We ran VASP (PBEsol) on SnS containing 10^20 Na atoms/cm³, grown at 700 °C and anion richness 1 (0 = anion-poor, 1 = anion-rich) and found that its log10 of the p-type carrier density in 1/cm³ is 20.25, its log10 concentration at the solubility limit (at./cm³) is 20.73 and its dopant supersaturation is -0.312 eV.
When BAs containing 10^19.6 Be atoms/cm³, grown at 900 °C and anion richness 0.5 (0 = anion-poor, 1 = anion-rich) is calculated with our DFT code (r2SCAN), the log10 of the p-type carrier density in 1/cm³ is 19.60, the E$_A$ − E$_V$ is 0.0464 eV, the log10 concentration at the solubility limit (at./cm³) is 19.52 and the dopant supersaturation is 0.0370 eV.
When ZnTe alloyed with 10% CdTe, co-doped with 10^16.7 cm⁻³ Cu and 10^17.4 cm⁻³ O and grown at 700 °C with an anion share of 1 is calculated with VASP (PBEsol), the log10 of the p-type carrier density in 1/cm³ is 18.73, the E$_A$ − E$_V$ is 0.0621 eV, the log10 of the compensating charge concentration in cm⁻³ is 12.38, the log10 concentration at the solubility limit (at./cm³) is 20.27 and the dopant supersaturation is 0.660 eV.
When ZnTe grown at 850 °C with anion share 0.55, incorporating 20% MgTe and 10^17.9 phosphorus atoms per cm³ is calculated with our DFT code (r2SCAN), the log10 of the p-type carrier density in 1/cm³ is 17.81, the log10 concentration at the solubility limit (at./cm³) is 19.59 and the dopant supersaturation is -0.720 eV.
We ran our DFT code (r2SCAN) on GaSe containing 10^17.2 Cd atoms/cm³, grown at 900 °C and anion richness 0.9 (0 = anion-poor, 1 = anion-rich) and found that its log10 of the p-type carrier density in 1/cm³ is 16.89, its log10 of the compensating charge concentration in cm⁻³ is 14.3, its log10 concentration at the solubility limit (at./cm³) is 18.19 and its dopant supersaturation is -0.317 eV.
When GaAs doped to 10^20 cm⁻³ with beryllium, grown at 750 °C in 10^−1 bar of hydrogen with the anion chemical potential a fraction 0.6 of the way from the anion-poor to the anion-rich limit, and subsequently annealed at 400 °C is calculated with VASP (PBEsol), the log10 of the p-type carrier density in 1/cm³ is 20.00, the E$_A$ − E$_V$ is 0.0202 eV and the dopant supersaturation is -0.414 eV.
When 2050 °C-annealed 4H-SiC grown in 10^−1 bar of hydrogen at 2050 °C (anion share 1) and doped to 10^19.3 Al atoms/cm³ and 10^20 Ge atoms/cm³ is calculated with our DFT code (r2SCAN) (remark: hydrogen from H2 or its compound with the anion, whichever gives it the lower chemical potential), the log10 of the p-type carrier density in 1/cm³ is 18.54, the E$_A$ − E$_V$ is 0.160 eV and the dopant supersaturation is -0.435 eV.
When WS$_2$ containing 10^19.47 Ta atoms/cm³, grown at 750 °C and anion richness 0.6 (0 = anion-poor, 1 = anion-rich) is calculated with VASP (PBEsol), the log10 of the p-type carrier density in 1/cm³ is 18.95, the E$_A$ − E$_V$ is 0.110 eV, the log10 concentration at the solubility limit (at./cm³) is 20.78 and the dopant supersaturation is -0.729 eV.
When GaP grown at 600 °C with anion share 0.7, incorporating 47% GaAs and 10^15.4 beryllium atoms per cm³ is calculated with VASP (PBEsol), the log10 of the p-type carrier density in 1/cm³ is 15.40, the E$_A$ − E$_V$ is 0.0303 eV and the dopant supersaturation is -1.16 eV.
We ran our DFT code (r2SCAN) on lithium-doped CuInSe$_2$ with a dopant concentration of 10^18.5 cm⁻³, annealed at 350 °C after growth at 350 °C, an anion share of 1, a copper share of 0.6 and a hydrogen partial pressure of 10^−2 bar and found that its log10 of the p-type carrier density in 1/cm³ is 21.09, its E$_A$ − E$_V$ is 0.0386 eV and its log10 of the compensating charge concentration in cm⁻³ is 18.62.
When GaP alloyed with 10% GaAs, co-doped with 10^19.9 cm⁻³ Be and 10^19.5 cm⁻³ Te and grown at 1000 °C with an anion share of 0.45 is calculated with VASP (PBEsol with hybrid band edges), the log10 of the p-type carrier density in 1/cm³ is 19.38, the log10 concentration at the solubility limit (at./cm³) is 20.26 and the dopant supersaturation is -0.0840 eV.
We ran our DFT code (r2SCAN) on GaSb doped to 10^19.7 cm⁻³ with zinc, grown at 700 °C in 10^−2.5 bar of hydrogen with the anion chemical potential a fraction 0.5 of the way from the anion-poor to the anion-rich limit, and subsequently annealed at 375 °C and found that its log10 of the p-type carrier density in 1/cm³ is 19.71, its log10 of the compensating charge concentration in cm⁻³ is 13.06, its log10 concentration at the solubility limit (at./cm³) is 20.72 and its dopant supersaturation is -0.633 eV.
We ran our DFT code (r2SCAN) on B-doped SiGe (10% Ge, [B] = 10^19.45 cm⁻³) grown at 425 °C and found that its log10 of the p-type carrier density in 1/cm³ is 19.45, its E$_A$ − E$_V$ is 0.0254 eV and its dopant supersaturation is 0.416 eV.
When B-doped SiGe (7% Ge, [B] = 10^18.55 cm⁻³) grown at 450 °C is calculated with VASP (PBEsol with hybrid band edges), the log10 of the p-type carrier density in 1/cm³ is 18.55, the E$_A$ − E$_V$ is 0.0260 eV and the dopant supersaturation is 0.274 eV.
We ran VASP (PBEsol with hybrid band edges) on InSe, doped with 10^17.35 cm⁻³ Cd and 10^20.5 cm⁻³ Te, grown at 650 °C with anion share 0.85 and found that its log10 of the p-type carrier density in 1/cm³ is 1.038, its log10 of the compensating charge concentration in cm⁻³ is 17.77, its log10 concentration at the solubility limit (at./cm³) is 18.29 and its dopant supersaturation is -0.207 eV.
When ZnSe doped to 10^18 cm⁻³ with nitrogen, grown at 800 °C in 10^0 bar of hydrogen with the anion chemical potential a fraction 0 of the way from the anion-poor to the anion-rich limit, and subsequently annealed at 600 °C is calculated with VASP (PBEsol), the log10 of the p-type carrier density in 1/cm³ is 17.76, the E$_A$ − E$_V$ is 0.0820 eV and the dopant supersaturation is -0.280 eV.